Computed values

| formula | space group | method | remark | result |
|---|---|---|---|---|
| ordered Ba0.5Sr0.5PdIn | P-3m1, #164 | r2SCAN | metallic, and in good metals electrons carry most of the heat | bulk over shear modulus 7.35; longitudinal sound speed 2.82 km/s; transverse sound speed 0.96 km/s; mean sound speed 1.09 km/s; Debye temperature 106 K; minimum lattice thermal conductivity 0.28 W/(m K) |
| Zr3Mn2 | C2/c, #15 | r2SCAN | - | states at the Fermi level per eV per atom of its element (Zr 4d) 1.03; states at the Fermi level per eV per atom of its element (Mn 3d) 0.51 |
| La2Pt4InSn | P-3m1, #164 | r2SCAN | - | electrons per atom (filled shells, Sn 5p) 2.7; band centre from the Fermi level (filled shells, Sn 5p) -3.60 eV |
| Si3Ge2C3 | C2 | PBEsol | - | volume 13.2 Å³ per atom |